formula	symmetry	theory	computed band-gap energy (incl. SOC) [eV]
Sr2Pt	C2/m	r²SCAN+rVV10	0.00